DFT results

Task: estimate the r²SCAN result for the niobium aluminum carbide Nb5Al2C3 (No. 166).
Answer: rigidity modulus 135 GPa, elastic modulus (E) 330 GPa, Poisson's ratio 0.23, density ρ 6.63 g/cc, bulk modulus −V(∂P/∂V) 201 GPa and universal elastic anisotropy (AU) 0.10

Q: What does r2SCAN+rVV10 give for C14H11LiO4 (P-1)?
A: The conduction-band effective mass 32° off the bc-plane normal is 1.7 m_0, the effective mass mn* for electrons 17° away from [1−1−1] is 1.8 m_0 and the effective mass mn* for electrons 16° away from [01−1] is 6.8 m_0.

Q: What does r²SCAN give for Mn4GaGeC2 (No. 187)?
A: The mean Bader effective charge QB of Mn is 0.86 e, the mean Bader effective charge QB of Ga is -0.28 e, the mean Bader effective charge QB of Ge is -0.45 e and the mean Bader effective charge QB of C is -1.36 e.

Task: estimate the HSEsol result for LiGaSiSe4 (No. 23).
Answer: formation energy from the elements -0.75 eV/atom

Task: estimate the r²SCAN result for the lanthanum palladium indium phosphide LaPd5InP2 (No. 123).
Answer: rigidity modulus 43.7 GPa, elastic modulus (E) 119 GPa, Poisson's ratio 0.36, density ρ 9.29 g/cc, bulk modulus −V(∂P/∂V) 142 GPa and universal elastic anisotropy (AU) 0.57

Q: What does r2SCAN+rVV10 give for Sr2CaCd2Sb2F4 (No. 139)?
A: The total magnetic moment per atom is 0.00 μ_B/atom.

Q: What does r²SCAN give for 3R-CuGaO2?
A: The stiffness coefficient c11 is 261 GPa, the stiffness coefficient c12 is 92.3 GPa, the stiffness coefficient c13 is 107 GPa, the stiffness coefficient c33 is 516 GPa, the stiffness coefficient c44 is 31.8 GPa and the stiffness coefficient c14 is 2.6 GPa.

Task: estimate the r2SCAN + spin-orbit coupling result for holes in Cs2Hg3Sn2S8 (P-1).
Answer: peak thermoelectric power factor per relaxation time at room temperature 8.2 ×10¹⁰ W/(m K² s)

Task: estimate the r²SCAN result for ThCo (Cmcm).
Answer: N(EF) with SOC 0.65 per eV per atom

Task: estimate the HSE06 result for a V_O^{0} center in lanthanum hafnium niobium oxide LaHfNbO6 (No. 33).
Answer: vacancy-induced change in total magnetic moment 0.00 μ_B

Task: estimate the r²SCAN result for SrCaMg4Si2Sn2 (Amm2) (remark: without LO-TO splitting).
Answer: highest-frequency Γ mode without LO–TO splitting 322 cm⁻¹

Task: estimate the r2SCAN+rVV10 result for InGaAl2Br8 (P-3m1).
Answer: energy above the hull (EAH) 75 meV atom⁻¹, atomization energy per atom 3.09 eV/atom and density ρ 3.14 g/cc

Task: estimate the r²SCAN result for CaLaIr4Si4 (P4/mmm).
Answer: La quadrupolar coupling constant CQ (absolute value) 47.4 MHz and La NQR frequency ν_NQR (highest line) 10.2 MHz

Task: estimate the r²SCAN result for the calcium palladium arsenide CaPdAs2 (No. 63).
Answer: CIE 1976 lightness 71, a* 0.00, colour coordinate b* -6 and chroma in the CIE L*a*b* colour space 6

Q: What does HSE06 give for GaAl3BAs5 (No. 160)?
A: The calculated smallest direct gap is 0.837 eV.

Task: estimate the r²SCAN result for intermetallic Mg2TiRh3 (No. 123).
Answer: resistivity–mean free path product along the worst axis 15.9 ×10⁻¹⁶ Ω m²